Simulation summary

At the r²SCAN level, trigonal NiPt2 in P-3m1, No. 164 shows an ε′(633 nm) of -16 and an imaginary permittivity ε″ at 633 nm of 25.